Calculated properties

TaRuO₄ in Cmmm, No. 65; PET-OMat-S (machine-learned potential); unit cell volume: 138.0 Å³; number of formula units Z: 2; volume per atom: 11.50 Å³